Calculated properties

Formula & Space group & Case & Theory & Result \\
\hline
Ag2Ni2AsO6 & C2/m & (010) surface, ending in AgNiO2 over AsO2 & DFT-r2SCAN & Δz of surface O (positive away from the slab center) -0.13 Å; Δz of surface Ag (positive away from the slab center) -0.16 Å; Δz of surface Ni (positive away from the slab center) -0.21 Å \\
monoclinic BaIn$_2$P$_2$ & P2$_1$/m & (10$\bar{1}$)-oriented surface, outermost layer In, subsurface 2 P & r2SCAN+rVV10 & Δz of surface In (positive away from the slab center) -0.55 Å \\
orthorhombic BaMgF$_4$ & Cmc2$_1$ & (110)-oriented surface, outermost layer F, subsurface Mg & DFT-r2SCAN & Δz of surface F (positive away from the slab center) 0.30 Å \\
monoclinic Zr$_2$O(AsO$_4$)$_2$ & C2/m & (20$\bar{1}$)-oriented surface, outermost layer O, subsurface O and As & DFT-r2SCAN & Δz of surface O (positive away from the slab center) -0.03 Å \\
Gd2NCl3 & Pbcn & (110) surface, ending in half a plane of Cl over Cl, pattern: 1 of 2 that end so & DFT-r2SCAN & Δz of surface Cl (positive away from the slab center) -0.23 Å \\
monoclinic CaPdSi & P2$_1$/c & (001)-oriented surface, outermost layer Si, subsurface Ca & DFT-r2SCAN & Δz of surface Si (positive away from the slab center) -0.14 Å \\
tetragonal BaPd$_2$Sb$_2$ & I4/mmm & (101)-oriented surface, outermost layer a half-occupied layer of Ba, subsurface Pd & r2SCAN+rVV10 & Δz of surface Ba (positive away from the slab center) -0.21 Å \\
monoclinic Pd$_5$B$_2$ & C2/c & (110)-oriented surface, outermost layer a half-occupied layer of Pd, subsurface PdB & DFT-r2SCAN & Δz of surface Pd (positive away from the slab center) -0.14 Å \\